Calculated properties

crystal; symmetry; functional; remark; result
Al7Cu6NiTe14; P-4m2; r2SCAN meta-GGA; the magnetic order is undecided; "largest atomic moment 0.81 μB; magnetisation 0.02 T; size of the spin polarisation at Fermi level 100 %; lead of parallel spins over the best other order 1 meV per magnetic atom"
Fe3Ni4Sb4; P-43m; r2SCAN meta-GGA; -; "largest atomic moment 3.28 μB; magnetisation 0.71 T; size of the spin polarisation at Fermi level 24 %; lead of parallel spins over the best other order 31 meV per magnetic atom"
V3PdSb3; P63/mmc; r2SCAN+rVV10; -; "largest atomic moment 1.91 μB; magnetisation 0.00 T; size of the spin polarisation at Fermi level 0.00 %; lead of parallel spins over the best other order -125 meV per magnetic atom"
Ge2Ti3; P4/mbm; r2SCAN meta-GGA; the magnetic order is undecided; "largest atomic moment 0.37 μB; magnetisation 0.00 T; size of the spin polarisation at Fermi level 0.00 %; lead of parallel spins over the best other order -3 meV per magnetic atom"
RbTl2Fe3O6; P21; r2SCAN+rVV10; -; "largest atomic moment 3.49 μB; magnetisation 0.00 T; lead of parallel spins over the best other order -411 meV per magnetic atom"
Ni2Pd2Pt; R-3m; r2SCAN meta-GGA; -; "largest atomic moment 1.11 μB; magnetisation 0.00 T; size of the spin polarisation at Fermi level 0.00 %; lead of parallel spins over the best other order -6 meV per magnetic atom"
vanadium(III) oxyfluoride; Pnma; r2SCAN+U; the magnetic order is undecided; "largest atomic moment 1.59 μB; magnetisation 0.78 T; lead of parallel spins over the best other order 0.1 meV per magnetic atom"
Fe6PdRu; P4mm; r2SCAN meta-GGA; the magnetic order is undecided; "largest atomic moment 3.11 μB; magnetisation 0.00 T; size of the spin polarisation at Fermi level 0.00 %; lead of parallel spins over the best other order -3 meV per magnetic atom"
Cr8LaSi8Th3; P4/mmm; DFT (PBEsol); -; "largest atomic moment 2.07 μB; magnetisation 0.00 T; size of the spin polarisation at Fermi level 0.00 %; lead of parallel spins over the best other order -129 meV per magnetic atom"
Ti2W7Fe; P4/mmm; r2SCAN meta-GGA; the magnetic order is undecided; "largest atomic moment 2.00 μB; magnetisation 0.03 T; size of the spin polarisation at Fermi level 26 %; lead of parallel spins over the best other order 1.7 meV per magnetic atom"
BFeMg2O5 ludwigite; -; HSE06 hybrid DFT; the magnetic order is undecided; "largest atomic moment 4.00 μB; magnetisation 0.00 T"
Fe8GaGe; P4/m; r2SCAN meta-GGA; -; "largest atomic moment 2.73 μB; magnetisation 1.98 T; size of the spin polarisation at Fermi level 48 %; lead of parallel spins over the best other order 148 meV per magnetic atom"